Simulation summary

Within r2SCAN+rVV10, TiNb3S5Se3 (P3m1) is found to have a C33 of 47.33 GPa, a C44 of 9.38 GPa and a ν<sub>VRH</sub> of 0.255.
Within r2SCAN0, γ-Ge<sub>3</sub>N<sub>4</sub> (Fd-3m) is found to have a C33 of 453 GPa, a C44 of 266 GPa and a C66 of 266 GPa.